Within HSE, a random solid solution of Cu₂HgGe₀.₇₃₃Sn₀.₂₆₇S₄ (I-42m) is found to have a computed E_g bowing factor of 0.05 eV.